Simulation summary

[r2SCAN+rVV10] Fm-3m NaCl(100) on R-3m NaHoS2(10-14): W_sep = 0.777 J/m^2, shortest distance across the interface = 2.75 Å, dipole potential step across the interface = -0.788 eV
[r2SCAN+SOC] Rb2Ba3Cu2Sb2S10 [C2/m] (remark: The undoped crystal's own electrons and holes change the coefficient by 10 μV/K or more up to 10¹⁸ per cm³ at 900 K, and the second set's often at heavier doping and lower temperature too. Those values hang on the gap, and on giving electrons and holes the same relaxation time. r2SCAN usually makes a gap too narrow): intrinsic electrical conductivity in the most conductive direction divided by the relaxation time at 900 K = 0.0018 ×10¹⁸ per Ω m s, undoped electrical conductivity over relaxation time along the second principal axis at 900 K = 0.00058 ×10¹⁸ per Ω m s, σ_3/τ (undoped, 900 K) = 0.00041 ×10¹⁸ per Ω m s